formula  functional  remark  result
crystalline Ta3WN4 on amorphous Al2O3 with 4.5 O/nm² between them  DFT (r2SCAN)  a learned potential made the glass  Φm of the separated electrode 6.038 eV
crystalline W3HfN4 on amorphous Al2O3 with 2 O/nm² between them  DFT (r2SCAN)  a learned potential made the glass  Φm of the separated electrode 5.487 eV; unrelaxed interfacial separation energy per unit area 1.747 J/m2
crystalline Ni3Ti/a-HfO2 gate stack, interfacial oxygen 2 nm⁻²  DFT (r2SCAN)  a learned potential made the glass  Φm of the separated electrode 4.563 eV; unrelaxed interfacial separation energy per unit area 3.605 J/m2
largely disordered Al3Lu/a-HfO2 gate stack, interfacial oxygen 4.5 nm⁻²  DFT (r2SCAN)  a learned potential made the glass  Φm of the separated electrode 3.769 eV
IrRh/a-HfO2 gate stack  DFT (r2SCAN)  a learned potential made the glass  Φm of the separated electrode 4.79 eV; unrelaxed interfacial separation energy per unit area 1.75 J/m2
crystalline WC/a-HfO2 gate stack  DFT (r2SCAN)  a learned potential made the glass  Φm of the separated electrode 4.179 eV; unrelaxed interfacial separation energy per unit area 1.630 J/m2
crystalline Zr3VN4/a-ZrO2 gate stack, interfacial oxygen 2 nm⁻²  DFT (r2SCAN)  a learned potential made the glass  Φm of the separated electrode 4.715 eV; unrelaxed interfacial separation energy per unit area 4.255 J/m2
Nb3Al/a-ZrO2 gate stack  DFT (r2SCAN)  a learned potential made the glass  Φm of the separated electrode 3.920 eV; unrelaxed interfacial separation energy per unit area 2.711 J/m2
largely disordered Y3Pt/a-ZrO2 gate stack  DFT (r2SCAN)  a learned potential made the glass  Φm of the separated electrode 2.997 eV; unrelaxed interfacial separation energy per unit area 4.509 J/m2
Bi3Pt/a-ZrO2 gate stack  DFT (r2SCAN)  a learned potential made the glass  Φm of the separated electrode 4.00 eV; unrelaxed interfacial separation energy per unit area 0.163 J/m2
largely disordered Hf3Pt/a-ZrO2 gate stack, interfacial oxygen 4.5 nm⁻²  DFT (r2SCAN)  a learned potential made the glass  Φm of the separated electrode 3.789 eV
crystalline Hf3Ti on amorphous HfSiO4 with 7 O/nm² between them  DFT (r2SCAN)  a learned potential made the glass  Φm of the separated electrode 3.970 eV; unrelaxed interfacial separation energy per unit area 1.536 J/m2